formula; symmetry; case; functional; remark; result
In2GaAl3Sb6; P-4m2; -; AK13; doubtful; "direction-averaged optical dielectric constant 11.01; isotropically averaged refractive index n(λ → ∞) 3.317"
YInF6; Fm-3m; -; SevenNet-0 (machine-learned potential); without LO-TO splitting; highest optical phonon frequency at Γ 596 cm⁻¹
La2Cu2O5; Pbam; +1.2% biaxial strain in the (001) plane; HSE; -; "mean density of states in a window of roughly ±0.4 eV centred on E_F 0.178 states/eV per atom; strain energy 2.540 meV per atom; average in-plane stress (σ_xx + σ_yy)/2 (tensile > 0) 2.681 GPa"
Fe3Ni4Rh; Pmma; -; r²SCAN; -; "plasma energy 4.82 eV; RMS Fermi velocity 3.86 ×10⁵ m/s; bulk resistivity × electron mean free path 11.6 ×10⁻¹⁶ Ω m²; smallest intraband plasma frequency 4.65 eV; maximum plasma frequency 4.92 eV; ρλ product along the best axis 10.4 ×10⁻¹⁶ Ω m²"
MoTe2; -; Al dopant on a Mo site (Al_Mo) in a sheet, 6.25% Al; r²SCAN; -; "height difference Δz between the highest and lowest atoms 3.659 angstrom; average distance from the dopant site to its 6 nearest neighbors 2.786 angstrom; per-atom area change ΔA/A_0 1.200 %"
Gd3Ni2; C2/m; -; r²SCAN; -; "Gd 5d projected DOS at the Fermi level (states/eV per Gd atom) 0.86; Gd 4f projected DOS at the Fermi level (states/eV per Gd atom) 0.029; Ni 3d projected DOS at the Fermi level (states/eV per Ni atom) 0.36"
SnC; P6_3mc; -; GGA-PBEsol; -; atomic volume 15.9 Å3/atom
PbGe3; R3m; on the lattice of SnGe3; GGA-PBEsol; -; lowest zone-center optical phonon frequency (negative if imaginary) 21.99 cm⁻¹
V4SiC2; Cmcm; B interstitial defect (B_i); r²SCAN; -; "binding energy E_b of one inserted B atom -1.77 eV; relaxation volume of one B interstitial 6.6 Å³; net spin moment change of the simulation cell after inserting one boron atom 0.00 Bohr magnetons"
Ag2InGaO4; P-3m1; small electron polaron; r²SCAN; no self-trapped carrier was found; self-trapping energy E_ST 0.00 eV
pyrite-type PtBi2; -; -; r2SCAN with spin–orbit coupling; The undoped crystal's own electrons and holes change the coefficient by 10 μV/K or more up to 10²¹ per cm³ at 300 K, up to 10²¹ at 600 K and up to 10²¹ at 900 K, and the second set's often at heavier doping and lower temperature too. Those values hang on the overlap, and on giving electrons and holes the same relaxation time. HSE06 gives these bands no gap; "ratio of electrical conductivity to relaxation time at 300 K without doping 91 ×10¹⁸ per Ω m s; ratio of electrical conductivity to relaxation time at 600 K without doping 97 ×10¹⁸ per Ω m s; ratio of electrical conductivity to relaxation time at 900 K without doping 110 ×10¹⁸ per Ω m s"
CuInHfSe3; P21/m; -; HSE; -; "calculated smallest direct band-gap energy E_g,dir 1.25 eV; calculated E_g (with SOC) 1.02 eV; calculated lowest direct energy gap with spin–orbit effects 1.22 eV"
Au2F; C2; -; r²SCAN; -; "σ_abs/V for a small spherical nanoparticle in water at λ = 400–700 nm 25 μm²/μm³; σ_abs/V for a small spherical nanoparticle in water at λ = 700–1350 nm 8.6 μm²/μm³"
V2Ir3Ga; P4/mmm; -; r²SCAN; -; calculated E_g (with SOC) 0.00 eV
Ag2ClBr; Fmm2; -; HSEsol; -; calculated lowest direct band-gap energy E_dir 2.582 eV
Cu2B2SeS3; C2; -; r²SCAN; -; "D_calc 4.57 g/cc; energy relative to competing phases 21 meV per atom; cohesive energy of the solid 4.31 eV atom⁻¹"